Computed values

AlInP2(001) (P-4m2) [zincblende (100)] covered by FeS2(100) (Pa-3) / r2SCAN+rVV10 / shortest distance across: 2.49 Å
B6O(01-12) (R-3m) covered by Ni(100) (Fm-3m) / r2SCAN+rVV10 / shortest distance across: 1.91 Å / interface dipole: 0.05 eV
GeTe(111) (Fm-3m) covered by Ti2AlC(0001) (P63/mmc) / r2SCAN+rVV10 / shortest distance across: 2.69 Å / interface dipole: 0.47 eV
ZrO2(111) (Fm-3m) covered by Ti2InN(0001) (P63/mmc) / r2SCAN+rVV10 / shortest distance across: 2.01 Å / interface dipole: 1.31 eV
ZrO2(111) (Fm-3m) covered by LaZn5(0001) (P6/mmm) / r2SCAN+rVV10 / shortest distance across: 2.35 Å / interface dipole: 0.39 eV
CuAlTe2(001) (I-42d) covered by Zn2SnO4(001) (Imma) [spinel (100)] / r2SCAN+rVV10 / shortest distance across: 1.80 Å / interface dipole: -1.83 eV
R-3m PtCoO2(01-12) on F-43m SiGe(110) / r2SCAN+rVV10 / shortest distance across: 1.73 Å / interface dipole: 0.36 eV
ZnO(0001)A (P63mc) covered by NiSi2(111) (Fm-3m) / r2SCAN+rVV10 / shortest distance across: 1.66 Å / interface dipole: 1.17 eV
P-6m2 MoP(0001) on P-3m1 Ba3MgNb2O9(0001) / r2SCAN+rVV10 / shortest distance across: 2.20 Å / interface dipole: 3.24 eV
AgBr(100) (Fm-3m) covered by ZrAl3(001) (I4/mmm) / r2SCAN+rVV10 / shortest distance across: 2.45 Å / interface dipole: 0.278 eV
BaO2(110) (I4/mmm) covered by NiSb(0001) (P63/mmc), lattice match 3 / r2SCAN+rVV10 / shortest distance across: 1.75 Å / interface dipole: 3.14 eV
MoTe2(0001) (P63/mmc) covered by AlN(0001)A (P63mc) / r2SCAN+rVV10 / shortest distance across: 3.11 Å
BaNiO3(10-10) (P63/mmc) covered by Mo(100) (Im-3m) / r2SCAN+rVV10 / shortest distance across: 1.76 Å / interface dipole: 1.47 eV
BP(110) (F-43m) covered by LiPb(10-11) (R-3m) / r2SCAN+rVV10 / shortest distance across: 2.35 Å / interface dipole: -2.42 eV
MgAl2O4(110) (Fd-3m) covered by ZrSi2(021) (Cmcm) / r2SCAN+rVV10 / shortest distance across: 2.21 Å / interface dipole: 0.69 eV
LaNi2(100) (Fd-3m) covered by In(001) (I4/mmm), lattice match 2 / r2SCAN+rVV10 / shortest distance across: 2.55 Å / contact potential: 1.12 eV
AlP(110) (F-43m) covered by PrMg(110) (Pm-3m) / r2SCAN+rVV10 / shortest distance across: 2.71 Å / interface dipole: -1.14 eV
GaAs(100) (F-43m) covered by InP(100) (F-43m), lattice match 2 / r2SCAN+rVV10 / shortest distance across: 2.37 Å
Ge2As2Te5(0001) (P-3m1) covered by Y3Ge5(010) (Fdd2) / r2SCAN+rVV10 / shortest distance across: 2.72 Å / interface dipole: -0.557 eV
Si(111) (Fd-3m) covered by SrTiN2(001) (P4/nmm), lattice match 3 / r2SCAN+rVV10 / shortest distance across: 1.76 Å
I4/mmm TiAl3(112) on F-43m ZnS(110) / r2SCAN+rVV10 / shortest distance across: 2.42 Å / interface dipole: -0.303 eV
Y2O3(110) (Ia-3) covered by Hf2S(0001) (P63/mmc) / r2SCAN+rVV10 / shortest distance across: 2.03 Å / interface dipole: 3.16 eV
CaNb2O6(100) (Pbcn) covered by Pd4S(100) (P-421c) / r2SCAN+rVV10 / shortest distance across: 2.15 Å / interface dipole: 2.93 eV
AlPO4(10-10) (P3121) covered by RhF3(01-12) (R-3c) / r2SCAN+rVV10 / shortest distance across: 1.73 Å
AlGaN2(010) (Pmc21) [wurtzite (10-10)] covered by PtAl(100) (P213) / r2SCAN+rVV10 / shortest distance across: 1.90 Å / interface dipole: -0.0365 eV
HfO2(011) (Pbca) covered by NiAs(10-10) (P63/mmc) / r2SCAN+rVV10 / shortest distance across: 1.86 Å / interface dipole: 0.96 eV
Ge2As2Te5(0001) (P-3m1) covered by SrTl(111) (Pm-3m) / r2SCAN+rVV10 / shortest distance across: 2.97 Å / interface dipole: -1.15 eV
MoTe2(0001) (P63/mmc) covered by Th(111) (Fm-3m) / r2SCAN+rVV10 / shortest distance across: 3.29 Å / interface dipole: -0.61 eV
CaMg2Sb2(0001) (P-3m1) covered by Lu(0001) (P63/mmc) / r2SCAN+rVV10 / shortest distance across: 3.01 Å / interface dipole: 0.874 eV
SrHfO3(010) (Pnma) covered by MgAl2O4(100) (Fd-3m), lattice match 2 / r2SCAN+rVV10 / shortest distance across: 1.85 Å
La2O3(0001) (P-3m1) covered by Nb(111) (Im-3m) / r2SCAN+rVV10 / shortest distance across: 2.09 Å / interface dipole: 1.37 eV
NaBiO3(0001) (R-3) covered by YSe(100) (Fm-3m) / r2SCAN+rVV10 / shortest distance across: 2.05 Å / interface dipole: -0.693 eV